Simulation summary

With GAM, we obtain for bismuth at the tellurium position (next to 3 Hf) in a sheet of ordered Hf0.75Ti0.25Te2 (1 in 24) (remark: doubtful: it includes the strain energy of another functional's geometry) a substitution energy E_sub of 1.48 eV.

With PET-OMAD-S+D3(BJ) (machine-learned potential), we obtain for selenium at the sulfur position in Pd3AgS4 in No. 84 (1 in 16) a substitution energy E_sub of 0.42 eV.

With PBEsol, we obtain for gallium at the zinc position (site 1 of 2) in zinc diarsenide in No. 14 (1 in 16) (remark: doubtful) a substitution energy E_sub of 0.20 eV.

Calculations on tin at the germanium position in alpha-cristobalite germanium oxide in No. 92 (1 in 8) with HSE06 (remark: doubtful: it includes the strain energy of another functional's geometry) yield a substitution energy E_sub of 1.14 eV.